Calculated properties

Zr5As2Te4 in R-3m
functional: r²SCAN+rVV10
G: 33.5 GPa
elastic modulus: 84.7 GPa
Poisson's ratio: 0.26
density: 6.91 g/cm^3
bulk modulus −V(∂P/∂V): 58.5 GPa
universal anisotropy: 0.43

Sc7PBr12 in R-3
functional: r²SCAN+rVV10
shortest Sc–P bond length: 2.45 angstrom
shortest Sc–Br bond length: 2.69 angstrom

2H-copper(I) chromite
functional: r²SCAN+U shifted to the HSE06 gap
E$_{onset}$ (direct absorption, α = 1/μm): 3.73 eV
computed onset energy in excess of the band gap E$_{g}$: 0.37 eV
E$_{onset}$ (direct absorption, α = 10/μm): 3.93 eV
α$_{dir}$(589 nm): 0.00 per μm
maximum theoretical PV efficiency for a 0.5-micrometer-thick absorber (direct absorption only): 0.6 %

Ag$_{2}$SnTeSe$_{2}$ in Cmc2$_{1}$, orthorhombic
functional: r²SCAN+rVV10
density of states effective mass for electrons: 0.053 m0
CB effective density of states at 300 K: 3.1e+17 per cm³
energy separation between the two lowest conduction bands: 0.72 eV
m$_{h}$: 0.77 m0
DOS effective mass m*$_{DOS}$ (holes): 1.3 m0
effective density of states at the valence band edge at 300 K: 3.9e+19 per cm³

CsPbI3 in Cmcm
functional: evGW@r²SCAN
computed energy gap: 3.99 eV

HfIrAl in Pnma, orthorhombic
functional: DFT (r2SCAN)
Al NQCC (absolute value): 5.36 MHz
highest Al NQR frequency: 1.53 MHz

chromium germanium tritelluride in Cmc2$_{1}$, orthorhombic
functional: hybrid DFT (HSE06)
computed energy gap: 0.00 eV
experimental value: CrGeTe3 (phase not stated): band gap = 0.86 eV (77 K, at surface of bulk sample, scanning tunnelling spectroscopy)

Ir2O3 in Pm
functional: DFT (r2SCAN)
density: 12.94 g/cm^3
E$_{compound}$ − E$_{competing}$ phases: 64 meV atom⁻¹
cohesive energy of the solid: 5.34 eV/atom
density of states at the Fermi energy: 0.55 per eV per atom

BaRh$_{2}$Si$_{9}$ in C2/c, monoclinic, B dopant on a Si site (B$_{Si}$), site 4e at 0 0.75 0.25
functional: hybrid DFT (HSE06)
(0/1-) acceptor level above the valence band: 0.00 eV
(0/1-) acceptor level below the conduction band: 0.34 eV

Rh$_{3}$Cd$_{2}$In in P4/mmm, tetragonal
functional: DFT (r2SCAN)
cell volume per atom: 16.3 Å3/atom

Ca$_{2}$Zn$_{2}$As$_{3}$ in C2/m, monoclinic
functional: DFT (r2SCAN)
phonon free energy at 50 K: 27 meV atom⁻¹
phonon free energy at 100 K: 23 meV atom⁻¹
phonon free energy at 200 K: 3 meV atom⁻¹
phonon free energy at 298 K: -29 meV atom⁻¹
phonon free energy at 600 K: -169 meV atom⁻¹
phonon free energy at 1000 K: -415 meV atom⁻¹

Ti$_{6}$C$_{4}$P in Cmcm, orthorhombic
functional: DFT (r2SCAN)
interband ε$_{2}$ averaged over 800–2500 nm: 32

AgPa2NbO8 in I-4
functional: r²SCAN shifted to the HSE06 gap
n$_{o}$(589 nm): 2.36
refractive index at 589 nm for light polarized along c: 2.38

C4H7NO5 in P212121
functional: r²SCAN+rVV10 shifted to the HSE06 gap
E$_{onset}$ (direct absorption, α = 1/μm): 6.27 eV
computed onset energy in excess of the band gap E$_{g}$: 0.07 eV
E$_{onset}$ (direct absorption, α = 10/μm): 7.05 eV
α$_{dir}$(589 nm): 0.00 per μm
maximum theoretical PV efficiency for a 0.5-micrometer-thick absorber (direct absorption only): 0.0 %

Hf$_{2}$Nb$_{4}$In$_{3}$C$_{3}$ in C2/c, monoclinic
functional: DFT (r2SCAN)
mean Bader charge on hafnium atoms: 1.61 e
mean Bader charge on niobium atoms: 1.19 e
mean Bader charge on indium atoms: -0.66 e
mean Bader charge on carbon atoms: -2.00 e

La$_{3}$CuAl$_{3}$ in C2/m, monoclinic
functional: DFT (r2SCAN)
reflectance at 450 nm: 60 %
reflectance at 550 nm: 61 %
reflectance at 633 nm: 59 %
reflectance at 650 nm: 59 %